{"compound": "Al₃Pt₂Y", "space_group": "P6/mmm, hexagonal", "method": "HSE06", "cell volume (6 atoms) [Å³]": 104.5}
{"compound": "SnCa₃Se₄", "space_group": "Cmmm, orthorhombic", "method": "PBEsol", "cell volume (Z = 2) [Å³]": 414.5}
{"compound": "ZrSi2O6", "space_group": "C2", "method": "r2SCAN+D3(BJ)", "cell volume (Z = 2) [Å³]": 266.8}
{"compound": "Mg4HfAl3B4", "space_group": "P3m1", "method": "r2SCAN", "cell volume (Z = 1) [Å³]": 175.9}
{"compound": "In₂Hf₂N", "space_group": "P6̄m2, hexagonal", "method": "r2SCAN", "cell volume [Å³]": 187.6, "number of atoms in the cell": 10}
{"compound": "Nb2TaIr", "space_group": "P42/mmc", "method": "HSE06", "cell volume [Å³]": 134.9, "number of formula units Z": 2}
{"compound": "WC (tungsten carbide)", "space_group": "P6₃mc, hexagonal", "method": "PBE", "cell volume [Å³]": 102.2, "number of atoms in the cell": 8}
{"compound": "HfCdN₂", "space_group": "R3̄m, rhombohedral", "method": "r2SCAN", "cell volume (hexagonal axes, 12 atoms) [Å³]": 152.1}
{"compound": "TiAg₂Cs₂S₄", "space_group": "P4₂/mcm, tetragonal", "method": "optB88-vdW", "cell volume (18 atoms) [Å³]": 498.2}
{"compound": "GaMoB₄", "space_group": "P6/mmm, hexagonal", "method": "MACE-MPA-0 (machine-learned potential)", "cell volume [Å³]": 60.27, "number of formula units Z": 1}
{"compound": "BeH₂ (beryllium hydride)", "space_group": "P3₁21, trigonal", "method": "PET-OMAD-S (machine-learned potential)", "cell volume (Z = 3) [Å³]": 65.91}
{"compound": "cubic perovskite SRO", "method": "MACE-MPA-0 (machine-learned potential)", "cell volume [Å³]": 63.10, "number of formula units Z": 1}
{"compound": "Zn₃SrBaO₅", "space_group": "Amm2, orthorhombic", "method": "SevenNet-0 (machine-learned potential)", "cell volume [Å³]": 303.7, "number of atoms in the cell": 20, "volume per atom [Å³]": 15.19}
{"compound": "PdNi₃Co₄", "space_group": "P6̄m2, hexagonal", "method": "PBEsol", "cell volume (8 atoms) [Å³]": 87.81, "volume per atom [Å³]": 10.98}
{"compound": "Sn₂NbSe₃S₃", "space_group": "Cm, monoclinic", "method": "r2SCAN+D3(BJ)", "cell volume (Z = 2) [Å³]": 434.7}
{"compound": "Zr5Cd", "space_group": "Cmmm", "method": "PBEsol", "cell volume (Z = 2) [Å³]": 259.9}
{"compound": "SbNbO₄", "space_group": "Cmc2₁, orthorhombic", "method": "HSE06", "cell volume (Z = 4) [Å³]": 333.5}
{"compound": "AlPS₄ (aluminum thiophosphate)", "space_group": "I222, orthorhombic", "method": "LDA", "remark": "doubtful: it relaxed to a cell whose proportions differ from the given one's by over 8%", "cell volume [Å³]": 269.5, "number of atoms in the cell": 12}
{"compound": "InAl₂F₉", "space_group": "P3̄m1, trigonal", "method": "LAK", "cell volume (12 atoms) [Å³]": 162.6}
{"compound": "PbTiO₃ (lead titanate)", "space_group": "Amm2, orthorhombic", "method": "r2SCAN", "cell volume (10 atoms) [Å³]": 126.0}
{"compound": "KSrBiBr6", "space_group": "P312", "method": "PBEsol", "cell volume (9 atoms) [Å³]": 347.2}
{"compound": "Al₈AsP₃Sb₄", "space_group": "R3m, rhombohedral", "method": "PBEsol", "cell volume (hexagonal axes) [Å³]": 1199, "number of formula units Z": 3}
{"compound": "Zn₂Hg₃MgTe₆", "space_group": "P3m1, trigonal", "method": "PET-OMat-S (machine-learned potential)", "cell volume [Å³]": 408.8, "number of formula units Z": 1, "volume per atom [Å³]": 34.07}
{"compound": "Cu₂HgCdS₄", "space_group": "P3m1, trigonal", "method": "PBEsol", "cell volume (8 atoms) [Å³]": 163.7, "volume per atom [Å³]": 20.46}
{"compound": "CrBa₂F₆", "space_group": "Cmce, orthorhombic", "method": "r2SCAN+U", "cell volume (36 atoms) [Å³]": 565.6}
{"compound": "SiCl₂F₃I", "space_group": "Cmce, orthorhombic", "method": "r2SCAN+rVV10", "cell volume (Z = 8) [Å³]": 1234}
{"compound": "Al₂C", "space_group": "P6₃/mmc, hexagonal", "method": "PET-MAD-S 1.6 (machine-learned potential)", "cell volume (6 atoms) [Å³]": 80.79}
{"compound": "AgBSe₂", "space_group": "I4̄2d, tetragonal", "method": "HSE06", "cell volume (16 atoms) [Å³]": 305.2}
{"compound": "Y₂ZnGeN₄", "space_group": "I4̄2m, tetragonal", "method": "N12", "cell volume [Å³]": 230.9, "number of formula units Z": 2}
{"compound": "InAsTe", "space_group": "Pnma, orthorhombic", "method": "r2SCAN+rVV10", "cell volume (12 atoms) [Å³]": 362.6}
{"compound": "As₄S₇", "space_group": "Cm, monoclinic", "method": "r2SCAN+D4", "cell volume [Å³]": 630.3, "number of atoms in the cell": 22}
{"compound": "NbMoGe2", "space_group": "P3m1", "method": "r2SCAN", "cell volume (Z = 2) [Å³]": 132.3}